Calculated properties

Cs₄TiVF₁₀ (C2/m) | DFT-PBEsol | mean Cs-site bond distance (CN = 6) 2.912 Å